At the r²SCAN+U level, Ba2Mg2MnF10 in C2/m (remark: the magnetic order is undecided) shows a total spin moment of 5.00 μB per formula unit.

At the r2SCAN meta-GGA level, RbScS₂O₈ in P-3, no. 147 shows a magnetic moment per formula unit of 0.00 μB.